DFT results

Ca<sub>2</sub>O<sub>3</sub>V [P-3m1, No. 164] (gap: HSE06, wavelength: 589, thickness: 500) was studied in r2SCAN+U, where its calculated Kane energy of the transition across the least direct gap equals 0.03 eV.

As<sub>2</sub>I<sub>12</sub>Mg<sub>3</sub> [P2/m, No. 10] was studied in r²SCAN, where its calculated Kane energy of the transition across the least direct gap equals 0.00 eV.

O<sub>6</sub>PbTi<sub>2</sub> [Pbcn, No. 60] (gap: HSE06, wavelength: 589, thickness: 500) was studied in r²SCAN, where its calculated Kane energy of the transition across the least direct gap equals 0.03 eV.